Computed values

rhombohedral AuCuGaLa (space group #160) was studied in DFT-PBEsol, where its θD from the mean sound velocity equals 204.9 K.

monoclinic Cu2MgS2Se2Sn (space group #3) (1 + 1 superlattice) was studied in MACE-MPA-0 (machine-learned potential), where its θD from the mean sound velocity equals 248.4 K.